First-principles data

Formula & Space group & Method & Remark & Result \\
\hline
Co₅GaAs & P4/mmm & DFT-PBEsol & doubtful: it relaxed to a cell whose proportions differ from the given one's by over 8% & volume of the conventional unit cell (Z = 1) 83.07 Å³ \\
LaCu₂InO₄ & C2/m & DFT (r2SCAN) & - & volume of the conventional unit cell 254.5 Å³; number of atoms in the cell 16 \\
Nd₄N₂Te₃ & Pnma & r2SCAN+rVV10 & - & volume of the conventional unit cell (36 atoms) 980.3 Å³ \\
MoTi & Pm-3m & DFT-PBEsol & - & volume of the conventional unit cell 30.52 Å³; number of formula units Z 1; volume per atom 15.26 Å³ \\